- triclinic K<sub>2</sub>NiSiSe<sub>4</sub> (P1, No. 1): r²SCAN+rVV10 volume 26 Å³/atom
- B1 MgSe: DFT (PBEsol) elastic constant C44 42.92 GPa, Poisson's ratio (Hill average) 0.222, longitudinal speed of sound in a polycrystal 5.414 km/s, transverse speed of sound in a polycrystal 3.236 km/s, elastic Debye temperature 391.2 K
- trigonal SrGaGeH (P3m1, No. 156): WC computed smallest direct gap 0.418 eV
- monoclinic CsTlSb<sub>2</sub>O<sub>4</sub> (C2, No. 5): hybrid DFT (HSE06) computed band gap 3.0 eV
- stibnite-type Bi<sub>2</sub>S<sub>3</sub>: r²SCAN+rVV10 density 6.81 g/cm³, energy above competing phases -90 meV/atom, cohesive energy 3.32 eV/atom; vs measured: density 6.78 g/cm³ (orthorhombic, 298 K), cohesive energy 2.89 eV per atom (heats of formation)
- cubic ordered HgSe<sub>0.25</sub>Te<sub>0.75</sub> (P-43m, No. 215), ε_[111] = -3.6%, uniaxial: PBE+D3 energy relative to the unstrained cell 4.392 meV/atom, uniaxial stress, positive in tension -1.184 GPa
- SnSiO4 (I41md): PET-OMAD-S (machine-learned potential) elastic Debye temperature 632.2 K
- monoclinic CsGaSe<sub>2</sub> (C2/c, No. 15): DFT (r2SCAN) ratio of the heavier carrier's mean mass to the lighter one's 2.59, mean mass of the heavier carrier 2.13 mₑ